1. ScAgGe (space group Pnma, #62): DFT-r2SCAN cell volume per atom 18 A^3/atom
2. Sr4NiWO8 (space group Cmmm, #65): DFT-r2SCAN cell volume per atom 14 A^3/atom